{"compound": "NpAg₆Cl₁₂", "space_group": "R3̄", "method": "r2SCAN+U", "average QTAIM charge of Ag [e]": 0.73, "average QTAIM charge of Np [e]": 2.35, "average QTAIM charge of Cl [e]": -0.56}
{"compound": "MnLiF₄", "space_group": "P2₁/c", "method": "r2SCAN+U", "average QTAIM charge of Li [e]": 0.93, "average QTAIM charge of Mn [e]": 2.05, "average QTAIM charge of F [e]": -0.74}
{"compound": "Zn₂AuLa₆", "space_group": "Fmmm", "method": "r2SCAN", "average QTAIM charge of La [e]": 0.73, "average QTAIM charge of Au [e]": -1.83, "average QTAIM charge of Zn [e]": -1.27}
{"compound": "CdK₃Cl₅", "space_group": "I4/mcm", "method": "r2SCAN+rVV10", "average QTAIM charge of K [e]": 0.87, "average QTAIM charge of Cd [e]": 1.13, "average QTAIM charge of Cl [e]": -0.75}
{"compound": "Ca3AlP3", "space_group": "P21/c", "method": "r2SCAN", "average QTAIM charge of Ca [e]": 1.45, "average QTAIM charge of Al [e]": 2.12, "average QTAIM charge of P [e]": -2.15}
{"compound": "Pt₉NiHf₂", "space_group": "P4/mmm", "method": "r2SCAN", "average QTAIM charge of Hf [e]": 2.00, "average QTAIM charge of Ni [e]": 0.61, "average QTAIM charge of Pt [e]": -0.51}
{"compound": "γ-WSr₃O₆", "method": "r2SCAN", "average QTAIM charge of Sr [e]": 1.62, "average QTAIM charge of W [e]": 3.12, "average QTAIM charge of O [e]": -1.33}
{"compound": "Pt₂PaLaGe₂", "space_group": "P3̄m1", "method": "r2SCAN", "average QTAIM charge of La [e]": 1.61, "average QTAIM charge of Pa [e]": 1.94, "average QTAIM charge of Pt [e]": -1.36, "average QTAIM charge of Ge [e]": -0.42}
{"compound": "MnNa₂SiO₄", "space_group": "Pc", "method": "r2SCAN+U", "average QTAIM charge of Na [e]": 0.87, "average QTAIM charge of Mn [e]": 1.47, "average QTAIM charge of Si [e]": 3.30, "average QTAIM charge of O [e]": -1.63}
{"compound": "InCo₂Sc₈", "space_group": "Imm2", "method": "r2SCAN", "average QTAIM charge of Sc [e]": 1.19, "average QTAIM charge of Co [e]": -3.39, "average QTAIM charge of In [e]": -2.72}
{"compound": "Y4PtTeS2", "space_group": "P2/m", "method": "r2SCAN", "average QTAIM charge of Y [e]": 1.76, "average QTAIM charge of Pt [e]": -2.28, "average QTAIM charge of Te [e]": -1.47, "average QTAIM charge of S [e]": -1.64}
{"compound": "Cu₃RhSr₂Sb₄", "space_group": "P4̄m2", "method": "r2SCAN", "average QTAIM charge of Sr [e]": 1.42, "average QTAIM charge of Rh [e]": -0.74, "average QTAIM charge of Cu [e]": -0.16, "average QTAIM charge of Sb [e]": -0.41}